Simulation summary

compound  symmetry  case  functional  result
CuPd3Si4Sr2  P-4m2, #115  -  DFT (r2SCAN)  convex hull distance ΔE_hull 47 meV per atom; cohesive energy (E_coh) 4.47 eV per atom; N(EF) 0.42 per eV per atom; unrenormalized Sommerfeld coefficient γ0 9.8 mJ/(mol K²); theoretical density 6.09 g/cm^3
Co3Cu4Ti3  P3m1, #156  -  PBEsol+DMFT  Sommerfeld constant 77.19 mJ/(mol K²)
BaPdSi  P213  -  DFT (r2SCAN)  vibrational entropy at 50 K 16.2 J/(mol K); vibrational entropy at 100 K 44.1 J/(mol K); vibrational entropy at 200 K 84.9 J/(mol K); vibrational entropy at 298 K 112.2 J/(mol K); vibrational entropy at 600 K 162.9 J/(mol K); vibrational entropy at 1000 K 200.7 J/(mol K)
Au3Ba2Ga  Pmm2, #25  -  DFT (r2SCAN)  convex hull distance ΔE_hull 28 meV per atom; cohesive energy (E_coh) 3.61 eV per atom; N(EF) 0.55 per eV per atom; unrenormalized Sommerfeld coefficient γ0 7.80 mJ/(mol K²); theoretical density 9.19 g/cm^3; SOC-corrected formation energy -0.746 eV per atom
CoCu  P6_3/mmc, #194  -  PBEsol+DMFT  Sommerfeld constant 34.10 mJ/(mol K²)
Cs2Pd2Te4Th  C2/m, #12  -  r2SCAN+rVV10  convex hull distance ΔE_hull 50 meV per atom; cohesive energy (E_coh) 4.03 eV per atom; N(EF) 0.39 per eV per atom; unrenormalized Sommerfeld coefficient γ0 8.28 mJ/(mol K²); theoretical density 6.63 g/cm^3; SOC-corrected formation energy -1.041 eV per atom
Cu2SnP2  P-3m1  -  DFT (r2SCAN)  convex hull distance ΔE_hull 115 meV per atom; cohesive energy (E_coh) 3.57 eV per atom; N(EF) 0.42 per eV per atom; unrenormalized Sommerfeld coefficient γ0 4.95 mJ/(mol K²); theoretical density 6.09 g/cm^3; SOC-corrected formation energy -0.004 eV per atom
AgSc2O2(PO4)  P21/c  -  PET-MAD, harmonic, at constant volume, on a structure that the potential relaxed and DFT didn't  constant-volume heat capacity CV at 298 K (MLIP, harmonic approximation) 180 J/(mol K)
FeCH3PO3·H2O  P2_1, #4  -  r2SCAN+rVV10  constant-volume heat capacity at 50 K 26 J/(mol K); constant-volume heat capacity at 100 K 68 J/(mol K); constant-volume heat capacity at 200 K 121 J/(mol K); constant-volume heat capacity at 298 K 155 J/(mol K); constant-volume heat capacity at 600 K 212 J/(mol K); constant-volume heat capacity at 1000 K 246 J/(mol K)
Nb3Ru  Pm-3n  -  DFT (r2SCAN)  mean linear expansion coefficient α at 300 K 5.608 10⁻⁶/K; mode-averaged Grüneisen parameter at T = 300 K 1.578; Cp at 300 K 96.68 J/(mol K); entropy (298.15 K) 127.00 J/(mol K)
InRh  P6_3/mmc, #194  in the PdIn lattice  PBEsol+DMFT  Sommerfeld constant 3.842 mJ/(mol K²)
C2Sc2Ta  P-3m1, #164  -  a learned potential, harmonic, at constant volume, on a structure that the potential relaxed and DFT didn't  constant-volume heat capacity CV at 298 K (MLIP, harmonic approximation) 94.0 J/(mol K)